DFT results

| formula | symmetry | case | method | remark | result |
|---|---|---|---|---|---|
| GaNaSSe | I2$_1$2$_1$2$_1$ | - | GGA-PBEsol | - | wavenumber of the lowest-lying optical phonon at the Brillouin zone centre (negative if imaginary) 66.26 cm-1; average ε$_∞$ 5.182; directionally averaged long-wavelength refractive index 2.276 |
| RuTi$_5$ | P6$_3$/mmc | - | GGA-PBEsol | - | wavenumber of the lowest-lying optical phonon at the Brillouin zone centre (negative if imaginary) 87.33 cm-1 |
| As$_2$In$_3$P$_2$Sb | Amm2 | in the unit cell of In$_3$GaP$_2$As$_2$ | r²SCAN | - | wavenumber of the lowest-lying optical phonon at the Brillouin zone centre (negative if imaginary) -50.34 cm-1 |
| AlGaTe3 | Cmc21 | - | PET-OMat-S+D3(BJ) (machine-learned potential) | - | wavenumber of the lowest-lying optical phonon at the Brillouin zone centre (negative if imaginary) 36.33 cm-1 |
| InNZr$_3$ | Pm$\bar{3}$m | - | HISS | - | wavenumber of the lowest-lying optical phonon at the Brillouin zone centre (negative if imaginary) -72.64 cm-1 |
| CsLuSTe | R3m | on the lattice of CsLaSTe | r²SCAN | - | wavenumber of the lowest-lying optical phonon at the Brillouin zone centre (negative if imaginary) 39.27 cm-1; average ε$_∞$ 5.051; directionally averaged long-wavelength refractive index 2.248; birefringence Δn (n$_e$ − n$_o$) -0.282 |
| Al$_4$Ni$_2$ScY | Amm2 | - | GGA-PBEsol | - | wavenumber of the lowest-lying optical phonon at the Brillouin zone centre (negative if imaginary) 144.6 cm-1; electron-phonon coupling constant λ 0.302; electron mean free path λ (300 K) 8.012 nm |
| B$_2$Ba$_2$O$_6$Sr | C2/m | - | SevenNet-0 (machine-learned potential) | - | wavenumber of the lowest-lying optical phonon at the Brillouin zone centre (negative if imaginary) 75.39 cm-1 |
| Ti2MoPt | Fm-3m | - | r²SCAN | - | wavenumber of the lowest-lying optical phonon at the Brillouin zone centre (negative if imaginary) 185.3 cm-1 |
| AlOPZn | Pca2$_1$ | - | SevenNet-l3i5 (machine-learned potential) | - | wavenumber of the lowest-lying optical phonon at the Brillouin zone centre (negative if imaginary) 79.89 cm-1 |
| Al2TeSe4 | I4/m | -3% uniaxial strain along [110] | r²SCAN | - | wavenumber of the lowest-lying optical phonon at the Brillouin zone centre (negative if imaginary) 91.31 cm-1; average ε$_∞$ 7.824; directionally averaged long-wavelength refractive index 2.797 |
| Cd$_3$Hg$_2$STe$_4$ | R3m | - | r²SCAN | - | wavenumber of the lowest-lying optical phonon at the Brillouin zone centre (negative if imaginary) 16.01 cm-1 |
| AlAuZr | P$\bar{6}$m2 | - | rev-vdW-DF2 | - | wavenumber of the lowest-lying optical phonon at the Brillouin zone centre (negative if imaginary) 97.57 cm-1 |
| ordered Mg$_{0.75}$Hg$_{0.25}$Se | P$\bar{4}$3m | under biaxial strain of +0.8% in the (111) plane | r²SCAN | - | wavenumber of the lowest-lying optical phonon at the Brillouin zone centre (negative if imaginary) 41.81 cm-1; κ$_l$,avg (300 K) 3.522 W/mK; κ$_L$ (⊥ c, 300 K) 3.509 W/mK; c-axis component of the lattice thermal conductivity tensor at room temperature 3.548 W/mK; average κ$_L$ at room temperature (isotopically pure) 3.623 W/mK |
| Mn$_2$NSb | P$\bar{6}$m2 | - | SevenNet-0 (machine-learned potential) | not the ground state | wavenumber of the lowest-lying optical phonon at the Brillouin zone centre (negative if imaginary) -202.9 cm-1 |
| Cu$_2$PS$_4$ | I$\bar{4}$2m | - | SevenNet-l3i5 (machine-learned potential) | - | wavenumber of the lowest-lying optical phonon at the Brillouin zone centre (negative if imaginary) 68.73 cm-1 |